First-principles data

Formula, Symmetry, Method, Result
1T-NbS2, P-3m1, PBEsol+DMFT, largest long-lived d-shell local moment in the paramagnetic state 0.148 Bohr magnetons; max. d-shell μ_inst 1.675 Bohr magnetons; mass enhancement m*/m 1.111
SrBa2STeSe, Pm, DFT-HSE06, calculated Eg 2.64 eV
Cr5NiS8, P-1, DFT-r2SCAN, ⟨q_Bader⟩(Ni) 0.79 e; ⟨q_Bader⟩(Cr) 1.37 e; ⟨q_Bader⟩(S) -0.96 e
V2NiO6, Amm2, r2SCAN+U, ⟨q_Bader⟩(Ni) 1.44 e; ⟨q_Bader⟩(V) 2.31 e; ⟨q_Bader⟩(O) -1.01 e
BaCaSn2O6, Pmc21, DFT-HSE06, calculated smallest direct gap 3.37 eV; bandgap calculated with spin–orbit coupling (SOC) 3.34 eV; calculated SOC-corrected minimum direct gap 3.37 eV
Pr3WO6Cl3, P63/m, DFT-r2SCAN, rms vibrational amplitude of chlorine in the c direction at 298 K 0.088 Å; root-mean-square displacement of chlorine perpendicular to the c axis at 298 K 0.094 Å
AlInCs2Cl6, Fm-3m, r2SCAN+rVV10 shifted to the HSE06 gap, photon energy at which the direct absorption coefficient reaches 10 μm⁻¹ 4.01 eV; absorption coefficient at 589 nm from direct transitions 0.00 per μm; photovoltaic efficiency limit of a 0.5 μm film from direct optical transitions 0.0 %
SnPtPd3, Pnma, DFT-r2SCAN, CIELAB lightness L* 83; CIELAB a* 0.00; CIE b* 5; colour coordinate C* (CIELAB) 5